Computed values

compound & space group & functional & result \\
\hline
open-framework silicon (Si24) & - & Tersoff (force field) & cell volume V (24 atoms) 527.6 Å³ \\
ZnLa2MnO6 & R-3, No. 148 & optPBE-vdW & cell volume V (hexagonal axes) 365.2 Å³; number of atoms in the cell 30 \\
CuSc2InN & P4/mmm, No. 123 & rev-vdW-DF2 & cell volume V (Z = 1) 80.04 Å³ \\
VSn3O8 & Immm & AM05 & cell volume V (Z = 2) 285.5 Å³ \\